First-principles data

In experiments on unstrained Hf5Ge3 (hexagonal, P63/mcm), a = 7.9 Å. Calculations on Hf5Ge3 (P63/mcm) (-0.5% biaxial strain in the (0001) plane) with DFT (r2SCAN) yield a unit-cell edge length a of 7.903 angstrom, a lattice parameter c of 5.536 angstrom, a density of 12.31 g/cm³, a ⟨dNN⟩ of 2.721 angstrom, a min. Ge–1NN distance of 2.705 angstrom and a largest Ge–ligand distance in the first coordination shell of 3.273 angstrom.
Calculations on Ba₂LaTaO₆ (R-3, no. 148) (under biaxial strain of -3% in the (0001) plane) with DFT (r2SCAN) yield a unit-cell edge length a of 5.972 angstrom, a lattice parameter c of 15.42 angstrom, a density of 7.222 g/cm³, a ⟨dNN⟩ of 2.162 angstrom, a min. O–1NN distance of 1.989 angstrom and a largest O–ligand distance in the first coordination shell of 1.989 angstrom.